Simulation summary

AsC$_{2}$S$_{3}$Sc$_{6}$ (#12) by DFT-r2SCAN → elastic constant (C46) -3.4 GPa